Computed values

formula, space group, method, result
BaSbN, "Pnma, #62", r2SCAN+rVV10, density 5.93 g/cm³; cohesive energy 3.86 eV/atom
MoSi, "P4/nmm, #129", r2SCAN, density 7.38 g/cm³; energy above competing phases 56 meV/atom; states at Fermi level 0.29 per eV per atom